DFT results

Task: estimate the r2SCAN result for Al2IrV (space group Fm-3m, no. 225).
Answer: wavelength (dip in reflectance) 660 nm and reflectance (dip in reflectance) 27 %

Q: What does r2SCAN give for Pt2Zn2Ga (space group P-3m1)?
A: The wavelength (dip in reflectance) is 570 nm and the reflectance (dip in reflectance) is 43 %.

Task: estimate the r2SCAN result for Ga2Au2La (space group P4/nmm, no. 129).
Answer: wavelength (dip in reflectance) 400 nm and reflectance (dip in reflectance) 39 %

Task: estimate the r²SCAN+rVV10 result for CuPdBa2Sb2 (space group P-6m2, no. 187).
Answer: wavelength (dip in reflectance) 440 nm and reflectance (dip in reflectance) 25 %

Q: What does r2SCAN give for Co5Si (space group P4/mmm, no. 123)?
A: The wavelength (dip in reflectance) is 440 nm and the reflectance (dip in reflectance) is 52 %.

Task: estimate the r²SCAN+rVV10 result for MgGaTe3 (space group P21/m).
Answer: wavelength (dip in reflectance) 440 nm and reflectance (dip in reflectance) 25 %

Q: What does r²SCAN+rVV10 give for RuI2Cl (space group Amm2, no. 38)?
A: The wavelength (dip in reflectance) is 610 nm and the reflectance (dip in reflectance) is 28 %.

Q: What does r2SCAN give for Mg3TiPd12 (space group P4/mmm)?
A: The wavelength (dip in reflectance) is 450 nm and the reflectance (dip in reflectance) is 57 %.